1. Cu6Zr2Mg [#191]: r2SCAN real part ε_1 of the complex permittivity for 633 nm light -10, imaginary part of the relative permittivity at 633 nm 15
2. In4Pd2SrBa [#38]: r2SCAN real part ε_1 of the complex permittivity for 633 nm light -1.6, imaginary part of the relative permittivity at 633 nm 16
3. Ga5Ag6 [#12]: r2SCAN real part ε_1 of the complex permittivity for 633 nm light -26, imaginary part of the relative permittivity at 633 nm 19
4. YTiSn [P4/nmm]: r2SCAN real part ε_1 of the complex permittivity for 633 nm light 5.3, imaginary part of the relative permittivity at 633 nm 18